DFT results

DFT-r2SCAN gives Zr2Zn3Al3 (Im-3m) a volume of 17 Å³ per atom.

PBE+D3(BJ) predicts that CaCdPb (P-62m) has a volume of 28 Å³ per atom.